formula	symmetry	method	result
ScGeNO2	Imma	r2SCAN+rVV10	unit-cell volume (20 atoms) 201.3 Å³
Tl2SrSnTe4	I-42m	r2SCAN	cell volume V (16 atoms) 568.6 Å³; volume per atom 35.54 Å³